compound & symmetry & functional & remark & result \\
\hline
Al4 As5 In4 P1 Sb2 & P1 & r2SCAN meta-GGA & - & cell volume 425.8 Å³; number of formula units Z 1 \\
La2 O2 Sb1 & I4/mmm & r2SCAN meta-GGA & - & cell volume (Z = 2) 230.2 Å³; volume per atom 23.02 Å³ \\
cubic scandium mononitride & - & DFT-LDA & - & cell volume (8 atoms) 86.99 Å³; volume per atom 10.87 Å³ \\
La2Ti2O7 & Cmc21 & DFT (PBEsol) & - & cell volume 547.1 Å³; number of atoms in the cell 44 \\
Mg3Sc4Ti & P4/mmm & PET-OMat-S (machine-learned potential) & - & cell volume 182.6 Å³; number of formula units Z 1 \\
Cu1 Ir3 Sn4 & Pmn2$_1$ & r2SCAN meta-GGA & - & cell volume (Z = 2) 310.1 Å³ \\
Hf1 Ni1 S4 Zr1 & Cm & r2SCAN meta-GGA & - & cell volume (Z = 2) 267.8 Å³; volume per atom 19.13 Å³ \\
Ag5 Mg1 Sr1 & I$\bar{4}$m2 & TM & - & cell volume 281.9 Å³; number of atoms in the cell 14; volume per atom 20.14 Å³ \\
Au1 Bi1 Ca1 & P6$_3$mc & r2SCAN meta-GGA & - & cell volume 157.1 Å³; number of atoms in the cell 6 \\
V3CP & Cmcm & r2SCAN meta-GGA & - & cell volume (20 atoms) 223.8 Å³ \\
Au1 Ta1 Zr2 & Pmmm & r2SCAN meta-GGA & - & cell volume (4 atoms) 80.24 Å³; volume per atom 20.06 Å³ \\
Au1 Cd2 Pd5 & I4/mmm & DFT (PBEsol) & - & cell volume 252.9 Å³; number of formula units Z 2 \\
Hf1 Pd6 Zn1 & P4/mmm & DFT (PBEsol) & - & cell volume 238.2 Å³; number of atoms in the cell 16 \\
Si & Pm-3m & DFT-LDA & - & cell volume (1 atom) 15.74 Å³ \\
In2 Mg1 N2 & R$\bar{3}$m & rev-vdW-DF2 & - & cell volume (hexagonal axes) 220.5 Å³; number of atoms in the cell 15 \\
Mn4 Ni1 Sb4 & I4/m & r2SCAN meta-GGA & - & cell volume 371.5 Å³; number of formula units Z 2 \\
orthorhombic beryllium silicon nitride & Pna2$_1$ & r²SCAN+D3 & - & cell volume (Z = 4) 131.8 Å³ \\
O4 Si1 W1 & I4$_1$md & DFT (PBEsol) & - & cell volume (24 atoms) 225.4 Å³ \\
S2 Sb2 Se1 & R$\bar{3}$m & DFT-LDA & doubtful: it relaxed to a cell whose proportions differ from the given one's by over 8% & cell volume (hexagonal axes, Z = 3) 359.1 Å³ \\
Ge3 Mo1 Ti4 & P6$_3$22 & r2SCAN meta-GGA & - & cell volume 253.9 Å³; number of atoms in the cell 16 \\
TaRuN2 & P321 & r2SCAN meta-GGA & - & cell volume (12 atoms) 132.7 Å³ \\
Au2 Be1 Ga2 & P$\bar{3}$m1 & r2SCAN meta-GGA & - & cell volume (Z = 1) 82.05 Å³ \\
PbHfO3 & Ima2 & r2SCAN meta-GGA & - & cell volume 300.8 Å³; number of atoms in the cell 20; volume per atom 15.04 Å³ \\
triniobium tin & Pm$\bar{3}$m & DFT (PBEsol) & - & cell volume 72.66 Å³; number of formula units Z 1 \\